At the r2SCAN, from the optical spectrum level, Nb2V2C3 (space group C2/m) shows a Drude plasma frequency of 4.20 eV.
According to HSE06, a (10-11) film of Mg2LaAs2 (~10 Å thick, indexed on the ordered crystal's axes, outermost As replaced by Sb) has a N(E) within ~0.2 eV of E_F of 0.421 states/eV per atom.
According to r2SCAN+U, strontium manganate(VI) (space group P21/c) has a ⟨V_Bader⟩(Sr) of 16.4 Å^3, a ⟨V_Bader⟩(Mn) of 7.3 Å^3 and a ⟨V_Bader⟩(O) of 15.4 Å^3.
According to r2SCAN+U+rVV10, with HSE06's ε∞, CuTiF6 (space group P2/c) has a total (electronic + ionic) dielectric constant of 10.6.
At the r2SCAN+U level, LuMnF6 (space group I4/mmm) shows an electron DOS mass m_de of 4.8 m0, an effective density of states in the conduction band at 300 K of 2.7e+20 per cm³, an energy separation to the next conduction band of the same spin of 2.29 eV, a hole mass of 1.4 m0, a density of states effective mass of holes of 3.4 m0 and an effective density of states in the valence band at 300 K of 1.5e+20 per cm³.
At the r2SCAN with HSE06 band edges level, the a-HfSiO4–V3Bi interface (remark: a learned potential made the glass; doubtful) shows a hole barrier height of 4.55 eV.
According to r2SCAN+U, In2CrF6 (space group P-1) has an elastic tensor component C44 of 25.4 GPa, an elastic tensor component C55 of 21.4 GPa, an elastic tensor component C66 of 30.4 GPa, an elastic tensor component C14 of 3.6 GPa, an elastic tensor component C15 of 5.0 GPa and an elastic tensor component C16 of -10.5 GPa.
According to r2SCAN, KOH (space group Cmc21) has an electron DOS mass m_de of 0.46 m0, an effective density of states in the conduction band at 300 K of 7.9e+18 per cm³, an energy separation between the two lowest conduction bands of 1.99 eV, a hole mass of 2.8 m0, a density of states effective mass of holes of 5.0 m0 and an effective density of states in the valence band at 300 K of 2.8e+20 per cm³.
At the HSE06 level, Ag2InGaTe2Se2 (space group C2) shows a calculated band gap of 1.15 eV.
At the r2SCAN+rVV10 level, the InTaO4 (110)/ZnGeP2 (110) interface shows an ideal work of separation (W_sep) of 1.41 J/m2, a shortest film–substrate distance of 1.85 angstrom and an interfacial dipole of -0.279 eV.
At the vdW-DF3-opt2 level, vanadium (space group Im-3m) shows a polycrystalline shear modulus G of 28.8 GPa, an E_iso of 82.3 GPa, an aggregate Poisson's ratio of 0.428, an elastic stiffness coefficient c11 of 281 GPa, an elastic stiffness coefficient c12 of 146 GPa and an elastic stiffness coefficient c13 of 146 GPa. Measurements on it find a shear modulus of 48 GPa (bcc), a Young's modulus of 124 GPa, a Poisson's ratio of 0.365 (isotropic mean value), a C11 of 232 GPa (bcc) and a C12 of 119 GPa (single crystal, 300 K).
At the r2SCAN level, RbAmO3 (space group Pm-3m) shows an Am-site μ_spin magnitude (incl. SOC) of 3.81 μB.
According to HSE06+D3, HgZn4Te5 (space group R3m) has a calculated band gap of 1.46 eV.
According to PET-OMAD-S (machine-learned potential), Ga2AlN3 (space group I-4m2) (uniaxial [110] strain of +1.6%) has an average lattice thermal conductivity at 300 K of 98.10 W m⁻¹ K⁻¹, an in-plane (⊥ c) lattice thermal conductivity at 300 K of 110.8 W m⁻¹ K⁻¹ and a directionally averaged lattice thermal conductivity at 300 K without isotope scattering of 105.9 W m⁻¹ K⁻¹.
According to r2SCAN shifted to the HSE06 gap, ScIrO4 (space group P21/c) has a zero-frequency electronic refractive index of 3.45, an optical dielectric constant of 11.9, a real refractive index (589 nm) of 3.38, a Δn (long-wavelength limit) of 0.428, a birefringence at a wavelength of 589 nm of 1.123 and a photon energy hν at the 1 per micron onset of direct absorption of 1.34 eV.
According to PBEsol, HfTaCu (space group P4/mmm) has a N(E) within ~0.2 eV of E_F of 0.988 states/eV per atom, a polycrystalline shear modulus in the Voigt-Reuss-Hill approximation of 36.06 GPa, a VRH-averaged elastic modulus E of 100.7 GPa, an elastic stiffness coefficient c11 of 188.5 GPa, an elastic stiffness coefficient c12 of 146.9 GPa and an elastic stiffness coefficient c13 of 152.2 GPa.